formula & symmetry & functional & net magnetic moment [μB per formula unit] \\
\hline
BNI & Aem2 & rev-vdW-DF2 & 0.00 \\
CaCu2O4 & I41/a & r²SCAN & 0.00 \\